First-principles data

crystal  symmetry  theory  result
monoclinic C₃H₄N₂O₂  C2/c, #15  r²SCAN+rVV10  electron density of states mass 1.9 m_e; effective density of conduction states at 300 K 6.4e+19 per cm³; distance to the next conduction band 0.40 eV; hole mass 4.9 m_e; hole density of states mass 4.9 m_e; effective density of valence states at 300 K 2.7e+20 per cm³
rhombohedral Bi₂SeS₂  R3̄m, #166  r²SCAN+rVV10  elastic constant (C11) 90.3 GPa; elastic constant (C12) 28.2 GPa; elastic constant (C13) 19.3 GPa; elastic constant (C33) 35.4 GPa; elastic constant (C44) 18.0 GPa; elastic constant (C14) -9.4 GPa